| Formula | Space group | System | Functional | Remark | Calculated band gap [eV] |
|---|---|---|---|---|---|
| FeMnPt3Ni | P4mm | at p = 6 GPa | WC | not the ground state | 0.00 |
| NaAgO2 | C2/c | - | HSEsol+SOC | - | 2.87 |
| Cs2HgCl4 | Pnma | - | DFT (PBEsol) | - | 2.97 |
| Li5GaO4 | P2/m | - | hybrid DFT (HSE06) | - | 5.74 |
| SrSn2Br5Cl | Cm | - | hybrid DFT (HSE06) | - | 3.32 |
| PuAsOSe2 | Pccm | - | hybrid DFT (HSE06) | - | 0.00 |
| Ba6Mg2In | Fmmm | - | DFT (r2SCAN) | - | 0.00 |
| BF2 | P21/c | at 4 GPa | TASK | - | 6.58 |